Computed values

We ran PBE on rutile (titania) and found that its volume of the conventional unit cell (6 atoms) is 64.07 Å³.
We ran PBE on hexagonal K<sub>2</sub>OSe (No. 186) and found that its cell volume V (Z = 2) is 216.1 Å³.
We ran LDA on cubic AsCl<sub>6</sub>Cs (No. 216) and found that its unit cell volume is 861.6 Å³ and its number of formula units Z is 4.
When triclinic O<sub>47</sub>SeSn<sub>4</sub>V<sub>16</sub> (No. 1) is calculated with r2SCAN, the unit-cell volume (68 atoms) is 1017 Å³.
We ran r2SCAN on NiRhAu2 (P4mm) and found that its volume of the unit cell (Z = 1) is 59.88 Å³.
We ran r2SCAN on Hf2AuAs4 (P-4m2) and found that its unit-cell volume (7 atoms) is 134.8 Å³.
When tetragonal AlCoY<sub>2</sub> (No. 123) is calculated with r2SCAN, the volume of the conventional unit cell (4 atoms) is 87.04 Å³.
We ran r2SCAN on monoclinic Fe<sub>4</sub>Ga<sub>2</sub>Ni (No. 12) and found that its unit cell volume (14 atoms) is 168.1 Å³ and its volume per atom is 12.01 Å³.
We ran r2SCAN on Rb2H2S (C2/c) and found that its cell volume is 471.1 Å³ and its number of formula units Z is 4.
We ran PET-OMat-S (machine-learned potential) on monoclinic Ge<sub>2</sub>Ni<sub>3</sub>PdSi<sub>2</sub> (No. 6) and found that its unit cell volume (8 atoms) is 109.3 Å³.
When tetragonal La<sub>2</sub>NSc<sub>2</sub>Sn<sub>2</sub> (No. 139) is calculated with MS-PBEl, the conventional cell volume (Z = 2) is 344.2 Å³.
When tetragonal BaCdFP (No. 129) is calculated with SevenNet-0 (machine-learned potential), the unit cell volume is 185.5 Å³, the number of formula units Z is 2 and the volume per atom is 23.19 Å³.